First-principles data

When SrLa₃SbSe₃ in #221 is calculated with r2SCAN+rVV10, the magnetic moment is 0.0 μ_B/atom. When Li₈BaCd in #166 is calculated with r2SCAN meta-GGA, the magnetic moment is 0.0 μ_B/atom. When BaHgS₂ in #166 is calculated with r2SCAN+rVV10, the magnetic moment is 0.0 μ_B/atom. We ran r2SCAN+rVV10 on WPo₃O₉ in #148 and found that its magnetic moment is 0.0 μ_B/atom. When U₂WOs₂ in #63 is calculated with r2SCAN meta-GGA, the magnetic moment is 0.0 μ_B/atom. We ran r2SCAN meta-GGA on CaNi₅ in #191 and found that its magnetic moment is 0.4 μ_B/atom. When CsAu(IO3)4 in P1 is calculated with r2SCAN meta-GGA, the magnetic moment is 0.0 μ_B/atom. We ran DFT (PBE) on LiCo2Ge in Fm-3m and found that its magnetic moment is 0.0 μ_B/atom. We ran r2SCAN meta-GGA on PdPb2 in I4/mcm and found that its magnetic moment is 0.0 μ_B/atom. When Ba₂CuO₂Cl in #166 is calculated with DFT (PBE), the magnetic moment is 0.0 μ_B/atom. When Co₅Mo₇N₁₂ in #162 is calculated with r2SCAN meta-GGA (remark: the magnetic order is undecided), the magnetic moment is 0.1 μ_B/atom. When AgReO4 in Pnma is calculated with r2SCAN+rVV10, the magnetic moment is 0.0 μ_B/atom. We ran r2SCAN meta-GGA on Cs₂AuH in #123 and found that its magnetic moment is 0.0 μ_B/atom. When CaReH₈ in #8 is calculated with r2SCAN meta-GGA, the magnetic moment is 0.0 μ_B/atom. We ran r2SCANh on Sr₄Lu₆O₁₃ in #11 and found that its magnetic moment is 0.0 μ_B/atom. When RuIrP in #216 is calculated with r2SCAN meta-GGA, the magnetic moment is 0.0 μ_B/atom. When LiCdInO₃ in #12 is calculated with r2SCAN meta-GGA, the magnetic moment is 0.0 μ_B/atom. When In₂WO₄ in #164 is calculated with r2SCAN meta-GGA, the magnetic moment is 0.0 μ_B/atom. We ran r2SCAN meta-GGA on Ca₄P₂I in #166 and found that its magnetic moment is 0.0 μ_B/atom. We ran DFT (PBEsol) on TaCoNiAl in #99 (lattice fixed to that of TaRuNiAl) and found that its magnetic moment is 0.2 μ_B/atom. We ran r2SCAN+U on CrTaOF₅ in #1 and found that its magnetic moment is 0.0 μ_B/atom. When Sr2SnCl6 in Immm is calculated with r2SCAN+rVV10, the magnetic moment is 0.0 μ_B/atom. When AgGeTaO5 in C2/c is calculated with r2SCAN meta-GGA, the magnetic moment is 0.0 μ_B/atom. When Li₃FeN₂ in #72 is calculated with r2SCAN meta-GGA, the magnetic moment is 0.0 μ_B/atom. We ran DFT (PBE) on BaRhPt in #91 and found that its magnetic moment is 0.0 μ_B/atom. When RbFe₂O₄ in #82 is calculated with r2SCAN meta-GGA, the magnetic moment is 0.1 μ_B/atom. We ran r2SCAN meta-GGA on ScZrAl4 in R-3m and found that its magnetic moment is 0.0 μ_B/atom. We ran r2SCAN meta-GGA on ordered Na₀.₅Li₀.₅F in #227 and found that its magnetic moment is 0.0 μ_B/atom. When Ba₂Pt₃Zn₁₄ in #166 is calculated with r2SCAN meta-GGA, the magnetic moment is 0.0 μ_B/atom. We ran r2SCAN meta-GGA on Ni₃HgGaS₂ in #166 (remark: the magnetic order is undecided) and found that its magnetic moment is 0.0 μ_B/atom. When RbClO₄ in #63 is calculated with r2SCAN meta-GGA, the magnetic moment is 0.0 μ_B/atom. We ran HSEsol on RbAuTe in #63 and found that its magnetic moment is 0.0 μ_B/atom.